| compound | symmetry | case | functional | remark | result |
|---|---|---|---|---|---|
| Cl1 P8 | No. 12 | - | r²SCAN+rVV10 | - | shear modulus G 16 GPa; E 41 GPa |
| As1 B1 Mo2 | No. 187 | - | PBE | - | calculated electronic band gap 0.0 eV |
| NaOCN | P63mc | - | r2SCAN | - | net magnetic moment μ 0.0 Bohr magnetons per atom |
| alpha-zirconium | - | under uniaxial strain of -1.2% in the [11-20] direction | PW91 | doubtful | mean Fermi speed 2.909 10⁵ m/s |
| F3 Na1 Pb1 | No. 161 | compare: mixture | PBE | - | DFT-PBE atomic volume 17.26 Å³ per atom; PBE formation energy -2.493 eV per atom |
| HfTiNbN3 | I4mm | - | MACE-MPA-0 (machine-learned potential) | - | V/N 11 Å³ per atom |
| As1 Cu1 S1 | - | (001) surface slab, ~11 Å thick | PBEsol | - | lattice parameter a 3.755 Å; b lattice parameter 11.25 Å; mean nearest-neighbour distance 2.214 Å; thickness t measured between outermost atomic centres 9.741 Å |
| Si center in Al36Ga10B2N48 at −1% lattice strain | - | - | HSE (32% exact exchange) | - | formation energy ΔEf from strain-free parent binaries 92 meV per cation |